Simulation summary

Calculations on Cs7B12H12 (R-3m) (wavelength: 555, thickness: 200) with r2SCAN yield a CIE a* of 11, a colour coordinate b* of 14, a CIELAB chroma C*_ab of 18, a fraction of incident solar radiation absorbed by a flat surface of 74 %, a T_vis (daylight, 200 nm thick film) of 10 % and a width of the spectral range with hyperbolic behavior of 0.00 eV.